First-principles data

According to r²SCAN+U, tetragonal Mo<sub>2</sub>NpO<sub>6</sub> (P4<sub>2</sub>/mnm) has a site moments (Np) of 1.76 μB and a site moments (Mo) of 1.60 μB.
According to r²SCAN, a (001)-oriented orthorhombic OsSm<sub>3</sub>O<sub>7</sub> surface (Cmcm) (top layer Sm<sub>2</sub>O<sub>3</sub>, then 2 O, from the bulk band edges) (remark: 4f levels left out) has a surface ionization energy of 3.72 eV.
At the r²SCAN+rVV10 level, orthorhombic NbCs<sub>2</sub>AtBr<sub>5</sub> (Fmm2) shows a mean Bader basin volume (Cs) of 37.9 Å³, a mean Bader basin volume (Nb) of 13.8 Å³, a mean Bader basin volume (At) of 47.3 Å³ and a mean Bader basin volume (Br) of 38.1 Å³.
At the HSE level, C on Si's site in amorphous Si2N2O (remark: this method failed its lab check in oxides; a learned potential made the glass; the carrier often lies away from the defect) shows a standard deviation over sites of the transition level above valence band (+1/0) of 0.37 eV.
According to r²SCAN, cubic AlCu<sub>4</sub>Mg (F-43m) has a field gradient Vzz (Mg) of 0.00 ×10²¹ V/m², a field gradient Vzz (Cu) of -6.49 ×10²¹ V/m², a field gradient's asymmetry (Cu) of 0.00, a quadrupole coupling size (Cu) of 34.5 MHz, a highest NQR line (Cu) of 17.3 MHz and a field gradient Vzz (Al) of 0.00 ×10²¹ V/m².
At the r²SCAN level, tetragonal EuPd₂P₂ (I4/mmm, tetragonal) shows an elastic constant (C11) of 185 GPa, an elastic constant (C12) of 64.2 GPa, an elastic constant (C13) of 98.7 GPa, an elastic constant (C33) of 207 GPa, an elastic constant (C44) of 66.5 GPa and an elastic constant (C66) of 39.1 GPa.
At the r²SCAN+rVV10 level, tetragonal tin disulfide (SnS<sub>2</sub>) (I-42d) shows a gap slope with pressure of -144 meV/GPa, a theoretical gap slope with log volume of 2.18 eV, a theoretical least direct gap slope with log volume of 2.18 eV and a hydrostatic bulk modulus of 15.1 GPa. Measurements on SnS2 (berndtite, P-3m1) find a bulk modulus of 29 GPa (single crystal, linear P-V fit to 5 GPa, static compression).
According to r²SCAN, Ca10Ac5P4NI20 (P1) has a density of 4.42 g/cm³, an energy above competing phases of 53 meV/atom and a cohesive energy of 3.82 eV/atom.
At the r²SCAN level, rhombohedral Sn<sub>2</sub>Au<sub>3</sub>Yb<sub>2</sub> (R-3m) shows an electrons per atom (filled shells, Yb 5d) of 2.0, a band centre from the Fermi level (filled shells, Yb 5d) of -3.82 eV, an electrons per atom (filled shells, Yb 4f) of 13.7, a band centre from the Fermi level (filled shells, Yb 4f) of -0.26 eV, an electrons per atom (filled shells, Au 5d) of 9.6 and a band centre from the Fermi level (filled shells, Au 5d) of -4.91 eV.
According to r²SCAN+rVV10 with HSE06 band edges, Zr on Bi's site in orthorhombic Bi2Se3 (Pnma) (site 4c at 0.01 0.25 0.17, in the growth that favours it most) has a formation energy with Fermi level in mid gap of 0.31 eV.
At the r²SCAN with HSE06 band edges level, ErSi on GaP(001) (remark: this method failed a lab check: a barrier's change between two contacts on one III–V crystal; this method failed a lab check: a barrier's change between two nitrides or other such compounds on Si or Ge; 4f levels left out) shows an electron barrier of 0.98 eV and a hole barrier of 1.25 eV.
At the r²SCAN level, tetragonal In<sub>6</sub>HgCs (P4/mmm) shows a density of 6.93 g/cm³, an energy above competing phases of 1 meV/atom, a cohesive energy of 2.12 eV/atom and a states at Fermi level of 0.31 per eV per atom.